{"compound": "Au1 C2 S1 V4", "space_group": "P-6m2, No. 187", "method": "DFT-r2SCAN", "Re ε_r at 633 nm wavelength": -1.6, "dielectric loss factor ε″ at 633 nm wavelength": 25}
{"compound": "AcAlWO6", "space_group": "P-31c", "method": "DFT-r2SCAN", "average Bader volume of Al [Å^3]": 3.2, "average Bader volume of Ac [Å^3]": 22.3, "average Bader volume of W [Å^3]": 8.6, "average Bader volume of O [Å^3]": 14.4}
{"compound": "Se1 Y2", "space_group": "P-3m1, No. 164", "method": "r2SCAN+rVV10", "reflectivity at 450 nm [%]": 36, "reflectivity at 550 nm [%]": 37, "reflectivity at 633 nm [%]": 33, "reflectivity at 650 nm [%]": 33}
{"compound": "Fe1 I4 Rb2", "space_group": "P21, No. 4", "method": "r2SCAN+U+rVV10", "P_s [μC/cm²]": 2.6, "upper bound on the polarization switching barrier [meV/atom]": 0.7}
{"compound": "Ba1 Cu2", "space_group": "P6/mmm, No. 191", "method": "MACE-MPA-0 (machine-learned potential)", "V/N [Å^3/atom]": 25.3}
{"compound": "K2Cr2O7", "space_group": "P-1", "method": "DFT-r2SCAN", "energy separation ΔE to the next valence band [eV]": 0.00}
{"compound": "MgAmSi2O6", "space_group": "C2/c", "method": "DFT-r2SCAN", "net magnetization [Bohr magnetons per atom]": 0.00}
{"compound": "Mn3 Ru1", "space_group": "Cmcm, No. 63", "method": "DFT-r2SCAN", "CIELAB lightness L*": 79, "CIE a*": 1, "color parameter b*": 0.00, "chroma (C*_ab)": 1}
{"compound": "NbCo3In2", "space_group": "P4/mmm", "method": "DFT-r2SCAN", "remark": "metallic, and in good metals electrons carry most of the heat", "bulk-to-shear modulus ratio": 1.96, "longitudinal speed of sound [km s⁻¹]": 4.91, "shear-wave speed c_s [km s⁻¹]": 2.71, "v_m [km s⁻¹]": 3.02, "Θ_D [K]": 363, "minimum phonon thermal conductivity [W/(m·K)]": 0.94}
{"compound": "CaIn2Te4", "space_group": "Cccm", "method": "r2SCAN+rVV10 and r2SCAN", "Fröhlich polaron coupling constant for holes": 0.930, "binding energy of the hole polaron [meV]": 18, "hole polaron effective mass [mₑ]": 0.53, "average longitudinal optical (LO) phonon energy [meV]": 19}
{"compound": "Mn23 Ta6", "space_group": "Fm-3m, No. 225", "system": "double counting: fixed, bands: pbesol, kelvin: 600", "method": "PBEsol+DMFT at 600 K with a fixed double counting", "DMFT magnetic-ion character of the band-edge states (lesser of the two edge values, 0 if there is no gap or a broad band defines it) [%]": 0.00, "mean persistent Mn moment (DMFT) [μ_B]": 1.48}
{"compound": "Mg1 Rh4 Si3 Y2", "space_group": "P-4m2, No. 115", "method": "DFT-r2SCAN", "plasma frequency ω_p [eV]": 3.85, "v_F,rms [×10⁵ m/s]": 3.83, "bulk resistivity × electron mean free path [×10⁻¹⁶ Ω m²]": 14.7, "lowest Drude plasma frequency [eV]": 3.35, "maximum plasma frequency [eV]": 4.08, "resistivity scaling figure of merit ρλ for the best axis [×10⁻¹⁶ Ω m²]": 12.7}
{"compound": "Al3 As3 B1 Sb1", "space_group": "Amm2, No. 38", "method": "GLLB-SC", "calculated minimum direct energy gap [eV]": 1.301}
{"compound": "RhPd15Cu4", "space_group": "P4/mmm", "method": "DFT-r2SCAN", "formation energy [eV atom⁻¹]": -0.03}
{"compound": "Sr5Nb4O15", "space_group": "P-3c1", "system": "(01-11) surface, ending in SrO2 (out of SrO3) over O (out of SrO3) and O, from the bulk band edges", "method": "DFT-r2SCAN", "surface ionisation energy [eV]": 5.53}
{"compound": "I4/mcm CoSn2(101) on Pnma BaCu2S2(001)", "method": "r2SCAN+rVV10", "shortest nearest-neighbour distance across the interface [Å]": 2.27, "interface dipole potential [eV]": -0.42}
{"compound": "Ca2 Na3 O6 Ru1", "space_group": "C2/m, No. 12", "method": "r2SCAN+SOC", "magnetocrystalline anisotropy coefficient [MJ/m³]": 0.15, "MAE [meV per magnetic atom]": 0.14}
{"compound": "ordered K0.5Li0.5ZnBr3", "space_group": "C2/c, No. 15", "method": "r2SCAN+rVV10", "formation energy [eV atom⁻¹]": -1.31}
{"compound": "Al2 Br4 Cl2 F4 H14 O14 Zn7", "space_group": "P-1, No. 2", "method": "r2SCAN+rVV10", "B_0 [GPa]": 40}
{"compound": "Ta4Cr3Fe", "space_group": "Pmmm", "method": "DFT-r2SCAN", "reflectivity at 450 nm [%]": 56, "reflectivity at 550 nm [%]": 55, "reflectivity at 633 nm [%]": 53, "reflectivity at 650 nm [%]": 53}
{"compound": "B1 C1 Co2 In2 Ni4", "space_group": "I4/mmm, No. 139", "method": "SevenNet-l3i5 (machine-learned potential)", "wavenumber of the lowest-lying optical phonon at the Brillouin zone centre (negative if imaginary) [1/cm]": -51.36}
{"compound": "Ca1 Cl6 Ni1", "space_group": "R-3, No. 148", "method": "DFT-r2SCAN", "Hill shear modulus [GPa]": 13.73, "isotropic Young's modulus in the Voigt–Reuss–Hill (VRH) scheme [GPa]": 35.92, "elastic stiffness coefficient c11 [GPa]": 47.14, "elastic stiffness coefficient c12 [GPa]": 16.07, "elastic stiffness coefficient c13 [GPa]": 25.25}
{"compound": "Cu1 Pd1 Y1", "space_group": "P-6m2, No. 187", "method": "DFT-r2SCAN", "reflectance trough wavelength [nm]": 630, "dip reflectivity R_dip [%]": 44}
{"compound": "Hf2 N3 Ti2", "space_group": "I4/mmm, No. 139", "method": "MACE-MPA-0 (machine-learned potential)", "Hill shear modulus [GPa]": 133.6, "isotropic Young's modulus in the Voigt–Reuss–Hill (VRH) scheme [GPa]": 335.2, "elastic stiffness coefficient c11 [GPa]": 475.2, "elastic stiffness coefficient c12 [GPa]": 134.7, "elastic stiffness coefficient c13 [GPa]": 131.7, "elastic stiffness coefficient c33 [GPa]": 330.3}
{"compound": "Be1 Mg5 S1 Se5", "space_group": "R3, No. 146", "method": "PET-MAD-S 1.6 (machine-learned potential)", "B_0 [GPa]": 52}
{"compound": "ordered W0.5Mo0.5Ni", "space_group": "Pm, No. 6", "method": "DFT-r2SCAN", "⟨ε_2^inter⟩ (800–2500 nm)": 49}
{"compound": "Ga2 Zn1 Zr2", "space_group": "Fdd2, No. 43", "method": "DFT-r2SCAN", "formation energy [eV atom⁻¹]": -0.59}
{"compound": "In1 Sn1 Te1", "space_group": "R-3m, No. 166", "system": "600 K", "method": "r2SCAN+rVV10", "median free path ℓ of the phonons that carry heat [nm]": 35, "thermal-conductivity-weighted median phonon group velocity [km s⁻¹]": 1.5, "median relaxation time of heat-carrying phonons [ps]": 23}
{"compound": "Cs2Ba3Cu2Sb2S10", "space_group": "C2/m", "method": "r2SCAN and r2SCAN+rVV10", "highest longitudinal-optic (LO) polar mode frequency [1/cm]": 421}
{"compound": "Au1 Ta1", "space_group": "P4/nmm, No. 129", "system": "uniaxial [100] strain of -2.4%", "method": "DFT-PBEsol", "wavenumber of the lowest-lying optical phonon at the Brillouin zone centre (negative if imaginary) [1/cm]": 48.88}
{"compound": "I41/amd YVO4(100)/I4/mcm TlInTe2(110) junction", "method": "r2SCAN+rVV10", "work of separation [J m⁻²]": 0.350, "shortest nearest-neighbour distance across the interface [Å]": 2.74, "interface dipole potential [eV]": 0.249}
{"compound": "C10H6BrNO2", "space_group": "P-1, No. 2", "method": "r2SCAN+rVV10", "E_hull [meV/atom]": 548, "cohesive energy (E_coh) [eV atom⁻¹]": 5.05, "mass density [g/cm3]": 1.84}